DFT results

* Zr4N (Cmmm): HISS unit cell volume 194.7 Å³, number of formula units Z 2
* Mn$_5$RuFe$_4$ (P4/mmm): PBEsol unit cell volume 110.7 Å³, number of atoms in the cell 10, volume per atom 11.07 Å³
* Ga4Al5Sb9 (P3m1): r2SCAN+rVV10 unit cell volume (Z = 1) 519.3 Å³
* BP (P$\bar{6}$m2): PBEsol unit cell volume 20.41 Å³, number of atoms in the cell 2